lithium sodium bismuth telluride (LiNaBi2Te4) (Imma), Imma order with 62% unlike pairs by DFT-r2SCAN -> formation energy -0.56 eV per atom
Sr2H2O2ClBr (P3m1) by DFT-r2SCAN -> lowest optical phonon at the zone centre (negative if imaginary) 43.22 cm⁻¹
Mn4Fe8GeSi3 (R-3m) by DFT-r2SCAN -> field gradient Vzz (Ge) 3.04 ×10²¹ V/m², field gradient's asymmetry (Ge) 0.00, quadrupole coupling size (Ge) 14.4 MHz, highest NQR line (Ge) 2.40 MHz
Pb2SbI (R-3m) by r2SCAN+rVV10 -> formation energy -0.33 eV per atom
Sr2TaN3 (C2/c), interstitial N by r2SCAN with HSE06 band edges (remark: further charges may be stable) -> zero phonon line (hole capture at charge -1) 2.20 eV, relaxation energy (hole capture at charge -1) 0.69 eV, mean phonon energy (hole capture at charge -1) 74 meV, lower bound on the Huang Rhys factor (hole capture at charge -1) 9.4, classical barrier to nonradiative capture (hole capture at charge -1) 0.82 eV, emission peak if radiative (hole capture at charge -1) 1.51 eV
RbNTeO3F4 (P-1) by DFT-HSE06 -> static dielectric constant 5.7
Li4NiV3(PO4)4 (Pm) by r2SCAN+U -> electrons per atom (filled shells, O 2p) 5.1, band centre from the valence band top (filled shells, O 2p) -5.95 eV
CuCoGeS4 (Imma), at 600 K by DFT-r2SCAN -> lattice thermal conductivity 5.6 W/(m K), isotopically pure lattice thermal conductivity 5.6 W/(m K), lattice thermal conductivity in 100 nm grains 3.3 W/(m K), lattice thermal diffusivity 2.3 mm²/s, isochoric heat capacity 2.45 MJ/(m³ K), heat capacity weighted anharmonic linewidth percent of frequency 2.3
calcium aluminum phosphide (CaAl2P2) (P63/mmc) by DFT-r2SCAN -> volume 21.3 Å³ per atom
Hf7AlC2N2 (Pmm2) by DFT-HSE06 -> density of states within about 0.4 eV of the Fermi level 0.332 states/eV per atom
intermetallic Ti3RuAg4 (P4/mmm) by MACE-MPA-0 (machine-learned potential) -> formation energy -0.11 eV per atom
intermetallic Ca8Rh2Cu (Cm) by DFT-r2SCAN -> volume 30.0 Å³ per atom
RuRh3Pt4 (C2/m) by DFT-r2SCAN -> field gradient Vzz (Ru) -0.62 ×10²¹ V/m², quadrupole coupling size (Ru) 6.87 MHz, highest NQR line (Ru) 2.06 MHz
YTiTaO6 (P21/c) by DFT-r2SCAN -> electron density of states mass 8.9 m_e, effective density of conduction states at 300 K 6.7e+20 per cm³, distance to the next conduction band 0.00 eV, hole mass 2.5 m_e, hole density of states mass 2.6 m_e, effective density of valence states at 300 K 1e+20 per cm³
silver cadmium vanadium telluride (Ag2CdVTe4) (I-42m), -1.5% uniaxial strain along [001] by DFT-PBEsol -> volume 30.4 Å³ per atom
La8SnBi5 (I-4), (101) surface, ending in La over Bi and 2 La by r2SCAN+rVV10 -> work function 3.06 eV
Y3Ga9Al2 (Immm), (001) surface, ending in Y over 2 Ga by DFT-r2SCAN -> tensile surface stress averaged over directions 1.1 N/m
YbZn2P2 (P-3m1) by DFT-r2SCAN -> highest mode slope 4.5 cm-1/GPa, highest mode Gruneisen parameter 1.17, least Gruneisen parameter of modes from 50 cm-1 1.0, bulk modulus 78 GPa
intermetallic Sr2AgZn4Ga3 (P-4m2) by DFT-r2SCAN -> interband ε2 (3 eV) 9.8, interband ε2 (5 eV) 4.7
CaY2Ag6 (P6/mmm) by DFT-r2SCAN -> width of hyperbolic range 0.00 eV, mean interband ε2 from 800 to 2500 nm 37
calcium nickel oxide (CaNi2O4) (P2/c) by r2SCAN+U shifted to the HSE06 gap -> refractive index at 589 nm (perpendicular to the ab plane) 2.30, refractive index at 589 nm (along a) 2.58, refractive index at 589 nm (along b) 2.65
YTe2S (Cmcm) by r2SCAN+rVV10 -> reflectance (450 nm) 47 %, reflectance (550 nm) 54 %, reflectance (633 nm) 69 %, reflectance (650 nm) 70 %
gallium-oxygen glass (40 at.% Ga and 60 at.% O), K in an interstitial position (K_i), mean over sites by DFT-r2SCAN (remark: the same calculation in HSE06 failed its lab check; a learned potential made the glass; only 1 of 6 sites gave a value) -> transition level above valence band (+1/0) 3.16 eV
C12H16Cs2N12O16Zn (C2/m) by r2SCAN+rVV10 -> energy above hull 4 meV/atom, cohesive energy 4.89 eV/atom, density 2.48 g/cm³
intermetallic Ca4Zn3Sn (R-3m), Au substitutional on Zn (AuZn) (8-fold site), 1 in 12 by DFT-HSE06 -> density of states within about 0.4 eV of the Fermi level 0.513 states/eV per atom
Bi6CoO8(SO4)2 (C2) by r2SCAN+U -> field gradient Vzz (Co) 9.34 ×10²¹ V/m², field gradient's asymmetry (Co) 0.26, quadrupole coupling size (Co) 94.8 MHz, highest NQR line (Co) 20.2 MHz, field gradient Vzz (S) -2.19 ×10²¹ V/m², field gradient's asymmetry (S) 0.88
mercury gold fluoride (HgAu2F8) (P4/mcc) by DFT-r2SCAN -> nearest neighbours (Au–F) 1.94 Å, nearest neighbours (Hg–F) 2.38 Å
amorphous Al60Hf40 oxide by r2SCAN+rVV10 (remark: a learned potential made the glass) -> density 6.220 g/cm³, Young's modulus 161.307 GPa, mean coordination of the cations 5.382, mean bond length 1.955 Å, formation energy -3.444 eV/atom
cobalt zinc carbide (Co3ZnC) (Pm-3m) by HSEsol -> magnetic moment 0.61 μB per atom
MnP-type NiSi (Pnma), dilute V solute by DFT-r2SCAN (remark: it replaces Ni; with a chemical potential of -0.85 eV for the replaced atom) -> heat of solution from its element 0.37 eV
La3Rh7Pd2 (R-3m) by DFT-r2SCAN -> reflectance (450 nm) 56 %, reflectance (550 nm) 60 %, reflectance (633 nm) 63 %, reflectance (650 nm) 64 %
intermetallic Sc2Ni2Be (C2/c) by DFT-r2SCAN -> states at the Fermi level per eV per atom of its element (Sc 3d) 0.93, states at the Fermi level per eV per atom of its element (Ni 3d) 0.34